[r2SCAN+U+rVV10] C22H34CoN2O20Zn (P-1, triclinic): E_f = -0.7 eV per atom
[LDA] NaMnCl3 (R-3): E_f = -1.5 eV per atom; vs observed: formation enthalpy -214.5 kcal/mol (298 K, solution calorimetry)
[r2SCAN] bixbyite indium oxide (Ia-3, cubic): E_f = -1.9 eV per atom; vs observed: formation enthalpy -925.79 kJ/mol (cubic, 298.15 K)
[r2SCAN] CrMn4Co10Ge5 (R-3m): E_f = -0.2 eV per atom